Task: estimate the r2SCAN+rVV10, quasi-harmonic to first order, at constant pressure, with the electrons' part, if any result for orthorhombic CdBeSe$_{2}$ (Pna2$_{1}$).
Answer: constant-pressure heat capacity C$_{p}$ at 300 K computed with the r2SCAN functional 89.2 J/(mol K)

Task: estimate the PBEsol+DMFT result for V2Pt2S6TeSe (Cm) (on the lattice of Nb2Pt2S6TeSe).
Answer: coefficient of the T-linear term in the electronic heat capacity 44.80 mJ/(mol K²)

Q: What does PBEsol+DMFT give for CaMg2Co (Cmcm)?
A: The coefficient of the T-linear term in the electronic heat capacity is 10.792 mJ/(mol K²).

Q: What does r2SCAN give for orthorhombic CaPd$_{3}$As (Imma)?
A: The energy above hull (E$_{hull}$) is 80 meV/atom, the cohesive energy is 4.11 eV per atom, the DOS(E$_{F}$) is 0.30 per eV per atom, the bare Sommerfeld coefficient is 3.55 mJ/(mol K²) and the ρ is 7.75 g/cm³.

Task: estimate the PBEsol+DMFT result for a slab model of the (0001) surface of HfTa$_{2}$Nb$_{2}$ (film thickness ~10 Å, plane indexed on the ordered lattice, Mo replacing the outermost Ta atoms).
Answer: coefficient of the T-linear term in the electronic heat capacity 14.990 mJ/(mol K²)

Task: estimate the PBEsol+DMFT result for orthorhombic Zr$_{2}$TiIr$_{2}$In$_{3}$ (Amm2).
Answer: coefficient of the T-linear term in the electronic heat capacity 6.688 mJ/(mol K²)

Task: estimate the PBEsol+DMFT result for hexagonal LuNi$_{5}$ (P6/mmm).
Answer: coefficient of the T-linear term in the electronic heat capacity 37.704 mJ/(mol K²)

Q: What does r2SCAN give for orthorhombic Sc$_{3}$NiIr$_{2}$ (Cmmm)?
A: The energy above hull (E$_{hull}$) is 16 meV/atom, the cohesive energy is 6.07 eV per atom, the DOS(E$_{F}$) is 0.42 per eV per atom, the bare Sommerfeld coefficient is 6.00 mJ/(mol K²), the ρ is 9.80 g/cm³ and the formation energy with SOC is -0.895 eV per atom.

Q: What does PBEsol+DMFT give for a tetragonal V$_{6}$Ga$_{2}$C(101) slab (I4/mmm) (8.8 Å thick layer)?
A: The coefficient of the T-linear term in the electronic heat capacity is 20.673 mJ/(mol K²).

Q: What does r2SCAN+U give for tetragonal CaV$_{3}$O$_{6}$ (P4$_{2}$/nmc)?
A: The energy above hull (E$_{hull}$) is 44 meV/atom, the DOS(E$_{F}$) is 0.14 per eV per atom, the bare Sommerfeld coefficient is 3.4 mJ/(mol K²) and the ρ is 4.61 g/cm³.

Task: estimate the r2SCAN result for orthorhombic La$_{3}$GaO$_{6}$ (Cmc2$_{1}$).
Answer: vibrational entropy at 50 K 18 J/(mol K), vibrational entropy at 100 K 65 J/(mol K), vibrational entropy at 200 K 161 J/(mol K), vibrational entropy at 298 K 237 J/(mol K), vibrational entropy at 600 K 394 J/(mol K) and vibrational entropy at 1000 K 518 J/(mol K)

Q: What does r2SCAN give for Er2SiO4Se (Pbcm)?
A: The molar heat capacity at constant volume at 50 K is 33.6 J/(mol K), the molar heat capacity at constant volume at 100 K is 75.2 J/(mol K), the molar heat capacity at constant volume at 200 K is 124.0 J/(mol K), the molar heat capacity at constant volume at 298 K is 150.4 J/(mol K), the molar heat capacity at constant volume at 600 K is 182.4 J/(mol K) and the molar heat capacity at constant volume at 1000 K is 192.8 J/(mol K).

Q: What does r2SCAN give for orthorhombic TiNiRuRh (Pmmm)?
A: The energy above hull (E$_{hull}$) is 83 meV/atom, the cohesive energy is 5.72 eV per atom, the DOS(E$_{F}$) is 0.89 per eV per atom, the bare Sommerfeld coefficient is 8.44 mJ/(mol K²) and the ρ is 9.82 g/cm³.

Q: What does PBEsol+DMFT give for tetragonal CoPt$_{7}$ (I4/mmm) ((001) biaxial strain, ε = +1.6%)?
A: The coefficient of the T-linear term in the electronic heat capacity is 120.40 mJ/(mol K²).

Q: What does r2SCAN, quasi-harmonic to first order, at constant pressure, with the electrons' part, if any give for rhombohedral BiCdO$_{3}$ (R3)?
A: The constant-pressure heat capacity C$_{p}$ at 300 K computed with the r2SCAN functional is 107.5 J/(mol K).

Task: estimate the r2SCAN result for marcasite-type MnSb$_{2}$ (Pnnm).
Answer: energy above hull (E$_{hull}$) 48 meV/atom, cohesive energy 2.88 eV per atom, DOS(E$_{F}$) 0.36 per eV per atom, bare Sommerfeld coefficient 2.52 mJ/(mol K²), ρ 6.80 g/cm³ and formation energy with SOC -0.109 eV per atom

Q: What does PBEsol+DMFT give for tetragonal InGa$_{2}$TiP$_{4}$ (P$\bar{4}$2m)?
A: The coefficient of the T-linear term in the electronic heat capacity is 17.240 mJ/(mol K²).

Q: What does r2SCAN give for monoclinic Ti$_{6}$Nb$_{2}$V (C2/m)?
A: The energy above hull (E$_{hull}$) is 58 meV/atom, the cohesive energy is 5.02 eV per atom, the DOS(E$_{F}$) is 1.20 per eV per atom, the bare Sommerfeld coefficient is 25.47 mJ/(mol K²) and the ρ is 5.59 g/cm³.

Q: What does PET-OMAD-S (machine-learned potential) give for rhombohedral Ca$_{2}$PI (R$\bar{3}$m)?
A: The minimum optical phonon frequency ω$_{min}$ at the Γ point (imaginary modes negative) is 68.01 cm⁻¹, the average linear CTE at 300 K is 23.26 ppm/K, the linear thermal expansion coefficient perpendicular to the c axis at 300 K is 10.19 ppm/K, the α$_{c}$ at 300 K is 49.42 ppm/K, the mean Gruneisen parameter ⟨γ⟩ (300 K) is 1.695 and the isobaric heat capacity at 300 K is 97.84 J/(mol K).

Experimentally, GeS (Pnma) has a heat capacity of 11.424 cal/(mol K) (298 K).
Q: What does r2SCAN+rVV10 give for GeS (P21/m)?
A: The molar heat capacity at constant volume at 50 K is 14.0 J/(mol K), the molar heat capacity at constant volume at 100 K is 29.2 J/(mol K), the molar heat capacity at constant volume at 200 K is 42.4 J/(mol K), the molar heat capacity at constant volume at 298 K is 46.2 J/(mol K), the molar heat capacity at constant volume at 600 K is 49.0 J/(mol K) and the molar heat capacity at constant volume at 1000 K is 49.6 J/(mol K).

Task: estimate the r2SCAN+rVV10 result for amorphous Sb–Te–Se–S (11 at.% Sb, 69 at.% Te, 11 at.% Se and 9 at.% S) (remark: a learned potential made the glass).
Answer: vibrational entropy at 300 K 5.93 k_B per atom and zero point energy E$_{ZP}$ 18.9 meV/atom

Task: estimate the r2SCAN result for Na2Cu2TeO6 (C2/m).
Answer: molar heat capacity at constant volume at 50 K 31 J/(mol K), molar heat capacity at constant volume at 100 K 90 J/(mol K), molar heat capacity at constant volume at 200 K 173 J/(mol K), molar heat capacity at constant volume at 298 K 214 J/(mol K), molar heat capacity at constant volume at 600 K 256 J/(mol K) and molar heat capacity at constant volume at 1000 K 267 J/(mol K)

Q: What does r2SCAN+rVV10 give for tetragonal Cu$_{2}$InGeTe$_{4}$ (I$\bar{4}$2m)?
A: The energy above hull (E$_{hull}$) is 75 meV/atom, the cohesive energy is 3.27 eV per atom, the DOS(E$_{F}$) is 0.48 per eV per atom, the bare Sommerfeld coefficient is 8.96 mJ/(mol K²), the ρ is 5.84 g/cm³ and the formation energy with SOC is -0.136 eV per atom.

Task: estimate the PBEsol+DMFT at 600 K with a fixed double counting result for cubic GdNi$_{4}$Cd (F$\bar{4}$3m).
Answer: magnetic-ion character at the poorer band edge in DMFT, set to 0 if gapless or if a wide band determines the gap 0.00 % and electronic heat capacity coefficient by DMFT 14.94 mJ/(mol K²)